When NaCu₂S₂ (P4mm) is calculated with DFT (r2SCAN), the density is 3.73 g/cm³ and the states at Fermi level is 0.42 per eV per atom. When Sr₂Pd₃O₈ (C2/m) is calculated with DFT (PBE), the density is 5.60 g/cm³ and the cohesive energy is 4.27 eV/atom. When CsCuHfSe₂S (Cmcm) is calculated with DFT (r2SCAN), the density is 6.13 g/cm³ and the cohesive energy is 4.53 eV/atom. When YTe (P4/nmm) is calculated with DFT (r2SCAN), the density is 6.15 g/cm³, the energy above competing phases is 26 meV/atom, the cohesive energy is 4.72 eV/atom and the states at Fermi level is 0.49 per eV per atom. When CsSb (I4₁/a) is calculated with r²SCAN+rVV10, the density is 4.69 g/cm³, the energy above competing phases is 13 meV/atom and the cohesive energy is 2.40 eV/atom. Measurements on CsSb (P212121) find a density of 4.58 g/cm³ (X-ray). We ran r²SCAN+U on NaCoO₂ (P6₃/mmc) and found that its density is 5.07 g/cm³ and its energy above competing phases is 7 meV/atom. We ran r²SCAN+rVV10 on CuHgSeI (Pc) and found that its density is 7.28 g/cm³ and its cohesive energy is 2.42 eV/atom. When Zr₁₂IrSb₃ (P1) is calculated with DFT (r2SCAN), the density is 7.56 g/cm³, the energy above competing phases is 36 meV/atom, the cohesive energy is 5.74 eV/atom and the states at Fermi level is 0.91 per eV per atom. When WICl2 (Cmcm) is calculated with r²SCAN+U+rVV10, the density is 5.26 g/cm³. When Mn₃F₈ (P1̄) is calculated with r²SCAN+U, the density is 3.80 g/cm³ and the energy above competing phases is 34 meV/atom. When Cu₂IrCl₆ (R3̄) is calculated with optB86b-vdW, the density is 4.71 g/cm³, the energy above competing phases is 16 meV/atom and the states at Fermi level is 1.05 per eV per atom. When B1 LaAs is calculated with DFT (PBEsol), the density is 6.225 g/cm³, the mean distance to the nearest neighbour is 3.055 Å, the lattice constant a is 6.110 Å and the mean distance from the As site to its 6 nearest neighbours is 3.055 Å. As measured, it has a = 6.13 Å (NaCl type (B1)). We ran DFT (PBE) on Li₂NiP (P6₃/mmc) and found that its density is 3.32 g/cm³, its energy above competing phases is 8 meV/atom, its cohesive energy is 3.48 eV/atom and its states at Fermi level is 0.52 per eV per atom. When Sr₂MnReO₆ (P2₁/c) is calculated with DFT (r2SCAN), the density is 6.78 g/cm³, the cohesive energy is 5.64 eV/atom and the states at Fermi level is 0.20 per eV per atom. When Na₄NbO₄Cl (P1̄) is calculated with DFT (PBE), the density is 3.14 g/cm³, the energy above competing phases is 52 meV/atom and the cohesive energy is 4.61 eV/atom. When La₁₂Pd₂Ag₅ (Immm) (no spin) is calculated with DFT (r2SCAN), the density is 6.83 g/cm³, the cohesive energy is 3.93 eV/atom and the states at Fermi level is 0.995 per eV per atom. When pseudo-hollandite RbCr₅Se₈ is calculated with DFT (r2SCAN), the density is 5.25 g/cm³, the energy above competing phases is -19 meV/atom and the cohesive energy is 3.70 eV/atom. We ran DFT (r2SCAN) on ScAg₂Al (Fm3̄m) and found that its density is 6.77 g/cm³, its cohesive energy is 3.67 eV/atom and its states at Fermi level is 0.37 per eV per atom. We ran r²SCAN+rVV10 on KInH₄ (I4₁/a) and found that its density is 2.69 g/cm³, its energy above competing phases is 33 meV/atom and its cohesive energy is 2.27 eV/atom. We ran DFT (PBE) on thiospinel Co₂MnS₄ and found that its density is 4.54 g/cm³, its energy above competing phases is 26 meV/atom and its cohesive energy is 4.23 eV/atom. We ran DFT (r2SCAN) on LaMgCu (P-62m) and found that its density is 5.25 g/cm³, its energy above competing phases is 8 meV/atom, its cohesive energy is 3.34 eV/atom and its states at Fermi level is 0.90 per eV per atom. We ran DFT (r2SCAN) on NaBaTa2O6 (P4/mmm) and found that its density is 7.88 g/cm³, its energy above competing phases is 15 meV/atom, its cohesive energy is 6.63 eV/atom and its states at Fermi level is 0.18 per eV per atom. When Tl₃TaS₄ (I4̄3m) is calculated with DFT (PBE), the density is 6.35 g/cm³ and the cohesive energy is 4.00 eV/atom. We ran DFT (r2SCAN) on RuCuBe₂ (P4/mmm) and found that its density is 7.52 g/cm³, its cohesive energy is 4.75 eV/atom and its states at Fermi level is 0.291 per eV per atom. When Pt₂MnAl (P4/mmm) is calculated with DFT (r2SCAN), the density is 13.52 g/cm³, the energy above competing phases is 20 meV/atom, the cohesive energy is 5.46 eV/atom and the states at Fermi level is 0.18 per eV per atom. When Li₂InPS₄ (I4̄2m) is calculated with DFT (r2SCAN), the density is 2.80 g/cm³, the energy above competing phases is 152 meV/atom and the cohesive energy is 3.43 eV/atom. We ran DFT (r2SCAN) on MoO₃-II and found that its density is 4.60 g/cm³, its energy above competing phases is 28 meV/atom and its cohesive energy is 5.58 eV/atom. When MoO3 (molybdite, Pnma) is measured, the density is 4.72 g/cm³ (calculated from X-ray cell). When MoO3 (rhombic, Pnma) is measured, the cohesive energy is 5.5367 eV per atom (0 K). When Rb2Cu2TiS4 (P42/mcm) is calculated with DFT (PBE), the density is 3.68 g/cm³, the energy above competing phases is -65 meV/atom and the cohesive energy is 3.97 eV/atom. When TiSnO₃ (Pnma) is calculated with DFT (PBE), the density is 5.10 g/cm³, the energy above competing phases is 112 meV/atom and the cohesive energy is 5.80 eV/atom. We ran DFT (PBEsol) on WO2Cl2 (Fmm2) and found that its density is 4.37 g/cm³. Experiment gives WO2Cl2 (phase not stated) a density of 4.67 g/cm³. When AlV₂O₄ (I4₁/amd) is calculated with r²SCAN+U, the density is 4.53 g/cm³, the energy above competing phases is -49 meV/atom and the states at Fermi level is 0.12 per eV per atom. When TlAuSe (Pmma) is calculated with r²SCAN+rVV10, the density is 9.77 g/cm³, the energy above competing phases is 14 meV/atom and the cohesive energy is 3.23 eV/atom.